Simulation summary

scheelite zirconium germanate, Sb-for-Ge substitution; DFT-HSE06; E(1+/1-) - E_VBM: 4.17 eV; E_CBM - E(1+/1-): 1.60 eV
zinc-blende beryllium sulfide, Cu interstitial; r2SCAN with HSE06 band edges (remark: further charges may be stable); E(1+/1-) - E_VBM: 3.85 eV; E_CBM - E(1+/1-): 0.24 eV
terbium phosphate [I41/amd], Cl-for-O substitution; r2SCAN with HSE06 band edges (remark: 4f levels left out); E(1+/1-) - E_VBM: 4.50 eV; E_CBM - E(1+/1-): 3.38 eV
4H-SiC [P63mc], Ga on Si's site next to Ge on Si's site; DFT-r2SCAN; E(0/1-) - E_VBM: 0.13 eV